Cs₃AgC₄ (R-3m) by r2SCAN → unit-cell volume (hexagonal axes, 24 atoms) 761.8 Å³, volume per atom 31.74 Å³